With DFT-r2SCAN, we obtain for Ag2GeAsSe4 (P1) a mean Bader atomic volume of silver of 19.8 Å³, a mean Bader atomic volume of germanium of 18.7 Å³, a mean Bader atomic volume of arsenic of 19.5 Å³ and a mean Bader atomic volume of selenium of 25.8 Å³.

Calculations on BaSi7P10 (P1) (at 600 K) with DFT-r2SCAN yield an upper cut-off frequency enclosing 50% of the integrated spectral thermal conductivity κ(ω) for 100 nm grains of 87 cm^-1 and an upper cut-off frequency enclosing 90% of the integrated spectral thermal conductivity κ(ω) for 100 nm grains of 225 cm^-1.

Calculations on BaZnSn2F8 (P-1) with r2SCAN and r2SCAN+rVV10 yield a static relative permittivity of 33.5.

With DFT-r2SCAN, we obtain for KAsF6 (R-3) a position of the strongest Raman peak of 671 cm^-1, an integrated intensity of the strongest Raman line as a percentage of the total of 67, a Raman efficiency dS/dΩ of the most intense line of 56 ×10⁻⁹ per cm per sr, a total Raman scattering efficiency S of 83 ×10⁻⁹ per cm per sr and a ⟨ε_∞⟩ of 1.97.

Calculations on Y2Zn16In (R3m) with DFT-r2SCAN yield a mean Bader effective charge Q_B of Y of 1.61 e, a mean Bader effective charge Q_B of Zn of -0.19 e and a mean Bader effective charge Q_B of In of -0.17 e.

Calculations on ordered Al1.5Ga0.5O3 (Cm) with DFT-r2SCAN yield a B_0 of 201 GPa.

With PBEsol with spin–orbit coupling, we obtain for Li2IrSi3 (P63/mmc) an a-axis plasma energy of 3.7 eV and a c-axis plasma frequency of 4.5 eV.

Calculations on a germanium vacancy (V(Ge)) in SnGeS3 (P21/c) with DFT-HSE06 yield an E(-2/0) - E_VBM of 0.80 eV, an E_CBM - E(-2/0) of 1.37 eV, an E(-4/-2) - E_VBM of 0.97 eV and an E_CBM - E(-4/-2) of 1.19 eV.